HfN₂Sc (#166), W in dilute solid solution / r²SCAN / solution energy of W: 1.22 eV / E_sol(W) at the solubility limit: 1.22 eV / change in crystal volume on incorporating a single tungsten impurity: -3.9 Å3